Simulation summary

tetragonal Ni2Pt3Cu (P4/mmm, #123) by DFT-r2SCAN → real part of the relative permittivity at 633 nm -16, imaginary permittivity ε″ at 633 nm 22
orthorhombic MnCoB2 (Pmc2_1, #26), j: 1.0, double counting: fixed, bands: r2scan, kelvin: 600 by r²SCAN+DMFT at 600 K with J = 1 eV and a fixed double counting → magnetic-ion contribution to the states at the poorer edge of the DMFT gap (0 if there is no gap or a wide band sets it) 0.00 %
orthorhombic SrMg2O3 (010) surface (Immm, #71), film 4.1 angstroms in thickness by HISS+SOC → theoretical Eg 5.1 eV
Sc2CoAl4Ge2 (I4/mmm) by DFT-r2SCAN → B0 105 GPa